Calculated properties

FeRhPd2 in P4mm by r2SCAN with spin–orbit coupling -> magnetocrystalline energy 0.13 meV per magnetic atom, dimensionless magnetic hardness (κ) 0.65, theoretical (BH)_max 206 kJ/m³, magnetization due to electron spin 1.02 T
orthorhombic CoNi2Rh in Pmm2 by r2SCAN with spin–orbit coupling -> magnetocrystalline energy 0.12 meV per magnetic atom, dimensionless magnetic hardness (κ) 1.15, theoretical (BH)_max 242 kJ/m³, magnetization due to electron spin 1.10 T
hexagonal Hf5CoSn3 in P6_3/mcm by r2SCAN with spin–orbit coupling -> magnetocrystalline energy -0.57 meV per magnetic atom
orthorhombic MnTe2O5 in Pbcn by r2SCAN with spin–orbit coupling -> magnetocrystalline energy 0.13 meV per magnetic atom